Simulation summary

- Na2RuNbO6 (space group P21/c): r²SCAN ruthenium 4d density of states at the Fermi energy per eV per ruthenium atom 0.11, niobium 4d density of states at the Fermi energy per eV per niobium atom 0.010, oxygen 2p density of states at the Fermi energy per eV per oxygen atom 0.025
- ZnPdCoZr₂ (space group P2₁/m, #11): r²SCAN zirconium 4d density of states at the Fermi energy per eV per zirconium atom 0.74, cobalt 3d density of states at the Fermi energy per eV per cobalt atom 0.45, palladium 4d density of states at the Fermi energy per eV per palladium atom 0.13, zinc 3d density of states at the Fermi energy per eV per zinc atom 0.008
- ordered Au₂Ga₀.₅Al₀.₅ (space group P2₁/c, #14): r²SCAN gold 5d density of states at the Fermi energy per eV per gold atom 0.082, gallium 4s density of states at the Fermi energy per eV per gallium atom 0.10, gallium 4p density of states at the Fermi energy per eV per gallium atom 0.37, aluminum 3p density of states at the Fermi energy per eV per aluminum atom 0.36
- TiTa2Au (space group P4mm): r²SCAN titanium 3d density of states at the Fermi energy per eV per titanium atom 1.08, tantalum 5d density of states at the Fermi energy per eV per tantalum atom 0.83, gold 5d density of states at the Fermi energy per eV per gold atom 0.19
- Ga₂ZnRh₂Mg (space group P-3m1, #164): r²SCAN rhodium 4d density of states at the Fermi energy per eV per rhodium atom 0.45, zinc 3d density of states at the Fermi energy per eV per zinc atom 0.011, gallium 4s density of states at the Fermi energy per eV per gallium atom 0.072, gallium 4p density of states at the Fermi energy per eV per gallium atom 0.32
- IrNiO₄ (space group Cmmm, #65): r2SCAN+U nickel 3d density of states at the Fermi energy per eV per nickel atom 0.061, iridium 5d density of states at the Fermi energy per eV per iridium atom 0.60, oxygen 2p density of states at the Fermi energy per eV per oxygen atom 0.21
- Mn5Pd6Ga (space group Immm): r²SCAN manganese 3d density of states at the Fermi energy per eV per manganese atom 0.21, palladium 4d density of states at the Fermi energy per eV per palladium atom 0.17, gallium 4s density of states at the Fermi energy per eV per gallium atom 0.069, gallium 4p density of states at the Fermi energy per eV per gallium atom 0.72
- Ga₂Rh₅Sb (space group Pbam, #55): r²SCAN rhodium 4d density of states at the Fermi energy per eV per rhodium atom 1.03, gallium 4s density of states at the Fermi energy per eV per gallium atom 0.022, gallium 4p density of states at the Fermi energy per eV per gallium atom 0.059, antimony 5s density of states at the Fermi energy per eV per antimony atom 0.020, antimony 5p density of states at the Fermi energy per eV per antimony atom 0.14
- Sc3RuGa3Ge2 (space group P-62m): r²SCAN scandium 3d density of states at the Fermi energy per eV per scandium atom 0.44, ruthenium 4d density of states at the Fermi energy per eV per ruthenium atom 0.21, gallium 4s density of states at the Fermi energy per eV per gallium atom 0.018, gallium 4p density of states at the Fermi energy per eV per gallium atom 0.10, germanium 4s density of states at the Fermi energy per eV per germanium atom 0.005, germanium 4p density of states at the Fermi energy per eV per germanium atom 0.089
- ZrBi₂F₁₁ (space group Ibam, #72): r²SCAN bismuth 6s density of states at the Fermi energy per eV per bismuth atom 0.51, bismuth 6p density of states at the Fermi energy per eV per bismuth atom 0.019, zirconium 4d density of states at the Fermi energy per eV per zirconium atom 0.098, fluorine 2p density of states at the Fermi energy per eV per fluorine atom 0.17
- Ca2CuZn2Sb3 (space group P63/mmc): r2SCAN+rVV10 calcium 3d density of states at the Fermi energy per eV per calcium atom 0.003, copper 3d density of states at the Fermi energy per eV per copper atom 0.007, zinc 3d density of states at the Fermi energy per eV per zinc atom 0.00, antimony 5s density of states at the Fermi energy per eV per antimony atom 0.001, antimony 5p density of states at the Fermi energy per eV per antimony atom 0.013
- Ag₉Rh₄La₁₁ (space group Cmmm, #65): r²SCAN lanthanum 5d density of states at the Fermi energy per eV per lanthanum atom 1.22, lanthanum 4f density of states at the Fermi energy per eV per lanthanum atom 0.12, rhodium 4d density of states at the Fermi energy per eV per rhodium atom 0.27, silver 4d density of states at the Fermi energy per eV per silver atom 0.065